Task: estimate the r²SCAN result for HfTa(PO₄)₃ in R3c.
Answer: largest linear electro-optic coefficient 1.36 pm/V, largest EO figure of merit n³r 6.61 pm/V and largest n³r divided by the dielectric constant along the field 0.75 pm/V

Task: estimate the r²SCAN result for La2Sc5Zr3C2N8 in Cm.
Answer: heat of formation -1.7 eV per atom

Task: estimate the optB88-vdW result for Nb₂AuC in R-3m.
Answer: density of states N(E) averaged over approximately EF ± 0.2 eV 0.524 states/eV per atom and Fermi-surface average of vF 4.527 10⁵ m/s

Task: estimate the RPA+ on r²SCAN's orbitals result for Fe diffusing interstitially in ordered Si₀.₅Ge₀.₅ (ordered zinc-blende, +1 charge state, unpaired electrons: 3) (remark: The search reached its limit of time before it had tried every likely hop, so a lower path is likelier than usual).
Answer: barrier to long-range migration in 3D 0.58 eV